- Sr2C2I in C2/c: DFT (r2SCAN) unit cell volume (Z = 4) 520.2 Å³
- ferruccite (sodium tetrafluoroborate) in Cmcm, no. 63: DFT (LDA) unit cell volume (Z = 4) 263.6 Å³, volume per atom 10.98 Å³
- MoW in P4/mmm: r²SCAN+rVV10 unit cell volume 32.23 Å³, number of formula units Z 1
- CaMg5O6 in C2/m, no. 12: DFT (r2SCAN) unit cell volume 241.9 Å³, number of atoms in the cell 24